rev-vdW-DF2 run on ordered MoS0.25Se0.25Te1.5 (P3m1) finished: unit cell volume (12 atoms) = 284.1 Å³
r2SCAN run on CaNi2SiP (I4mm) finished: unit cell volume = 145.5 Å³, number of formula units Z = 2
PBE+D3(BJ) run on TiPtSe4 (P2/m) finished: unit cell volume = 124.1 Å³, number of atoms in the cell = 6
PET-OMAD-S (machine-learned potential) run on TiV2Mo (Fm-3m) finished: unit cell volume = 226.8 Å³, number of formula units Z = 4, volume per atom = 14.18 Å³
EAM (force field) run on gold (Im-3m) finished: unit cell volume (2 atoms) = 33.91 Å³
LDA run on half-Heusler LaPdBi finished: unit cell volume = 312.2 Å³, number of atoms in the cell = 12
PET-OMAD-S (machine-learned potential) run on CdTe (Cmc21) finished: unit cell volume = 274.2 Å³, number of formula units Z = 4, volume per atom = 34.27 Å³
r2SCAN run on Na3VB6O13 (P212121) finished: unit cell volume = 971.5 Å³, number of atoms in the cell = 92